## Au₆Ga₂Al in P6̄2m
r2SCAN meta-GGA results
absorption cross section per particle volume (C_abs/V) for a small sphere immersed in water, 400 to 700 nm: 11 μm²/μm³
absorption cross section per particle volume (C_abs/V) for a small sphere immersed in water, 700 to 1350 nm: 2.3 μm²/μm³

## EuCuOSe in P4/nmm
r2SCAN meta-GGA results
absorption cross section per particle volume (C_abs/V) for a small sphere immersed in water, 400 to 700 nm: 2.8 μm²/μm³
absorption cross section per particle volume (C_abs/V) for a small sphere immersed in water, 700 to 1350 nm: 8.1 μm²/μm³

## Ni₂RhSe₄ in P1̄
r2SCAN meta-GGA results
absorption cross section per particle volume (C_abs/V) for a small sphere immersed in water, 400 to 700 nm: 18 μm²/μm³
absorption cross section per particle volume (C_abs/V) for a small sphere immersed in water, 700 to 1350 nm: 5.6 μm²/μm³

## LaPd₂Si in Cmcm
r2SCAN meta-GGA results
absorption cross section per particle volume (C_abs/V) for a small sphere immersed in water, 400 to 700 nm: 18 μm²/μm³
absorption cross section per particle volume (C_abs/V) for a small sphere immersed in water, 700 to 1350 nm: 6.9 μm²/μm³

## CaLaS2 in P4/mmm
r2SCAN meta-GGA results
absorption cross section per particle volume (C_abs/V) for a small sphere immersed in water, 400 to 700 nm: 13 μm²/μm³
absorption cross section per particle volume (C_abs/V) for a small sphere immersed in water, 700 to 1350 nm: 37 μm²/μm³

## AlTi₄N₂S in P6̄m2
r2SCAN meta-GGA results
absorption cross section per particle volume (C_abs/V) for a small sphere immersed in water, 400 to 700 nm: 16 μm²/μm³
absorption cross section per particle volume (C_abs/V) for a small sphere immersed in water, 700 to 1350 nm: 5.4 μm²/μm³

## Ti3TcRh2 in P4/mmm
r2SCAN meta-GGA results
absorption cross section per particle volume (C_abs/V) for a small sphere immersed in water, 400 to 700 nm: 8.7 μm²/μm³
absorption cross section per particle volume (C_abs/V) for a small sphere immersed in water, 700 to 1350 nm: 4.2 μm²/μm³

## Fe₇Co₂ in P3̄m1
r2SCAN meta-GGA results
absorption cross section per particle volume (C_abs/V) for a small sphere immersed in water, 400 to 700 nm: 15 μm²/μm³
absorption cross section per particle volume (C_abs/V) for a small sphere immersed in water, 700 to 1350 nm: 5.4 μm²/μm³

## YPdCuSi2 in I-4m2
r2SCAN meta-GGA results
absorption cross section per particle volume (C_abs/V) for a small sphere immersed in water, 400 to 700 nm: 20 μm²/μm³
absorption cross section per particle volume (C_abs/V) for a small sphere immersed in water, 700 to 1350 nm: 7.4 μm²/μm³

## Y2IrPd3Ge4 in P4mm
r2SCAN meta-GGA results
absorption cross section per particle volume (C_abs/V) for a small sphere immersed in water, 400 to 700 nm: 24 μm²/μm³
absorption cross section per particle volume (C_abs/V) for a small sphere immersed in water, 700 to 1350 nm: 6.1 μm²/μm³

## Sc2CoAu in P4/mmm
r2SCAN meta-GGA results
absorption cross section per particle volume (C_abs/V) for a small sphere immersed in water, 400 to 700 nm: 18 μm²/μm³
absorption cross section per particle volume (C_abs/V) for a small sphere immersed in water, 700 to 1350 nm: 8.8 μm²/μm³

## ZrNiAl₂ in R3̄m
r2SCAN meta-GGA results
absorption cross section per particle volume (C_abs/V) for a small sphere immersed in water, 400 to 700 nm: 13 μm²/μm³
absorption cross section per particle volume (C_abs/V) for a small sphere immersed in water, 700 to 1350 nm: 6.1 μm²/μm³